Calculated properties

r2SCAN+rVV10 run on C₁₄H₆CrO₆S in No. 2 finished: dNN(H–C) = 1.08 Å, dNN(C–O) = 1.15 Å, dNN(C–C) = 1.36 Å, dNN(C–S) = 1.67 Å, dNN(Cr–C) = 1.83 Å
r2SCAN run on InRuMg in No. 63 finished: dNN(Ru–In) = 2.71 Å, dNN(Mg–Ru) = 2.73 Å